Calculated properties

formula & space group & method & remark & computed Eg (one spin channel) [eV] \\
\hline
La3VN5 & I4/mcm & HSE06 & - & 2.32 \\
Np3CeRb3S8 & R-3m & HSE06 & - & 3.60 \\
NaNiN2O6 & R-3 & HSE06 & - & 4.65 \\
Hf2CaF11 & Ibam & HSE06 & - & 9.32 \\
Ru2PbLiO8 & C2/m & HSE06 & - & 2.33 \\
LaCr3Ti4O12 & Im-3 & HSE06 & - & 4.47 \\
PrMn7O12 & R-3 & HSE06 & 4f levels left out & 4.92 \\
Ba3SrIr2O9 & P-3m1 & HSE06 & - & 3.67 \\
Ca5NaO6 & C2/m & HSE06 & - & 6.19 \\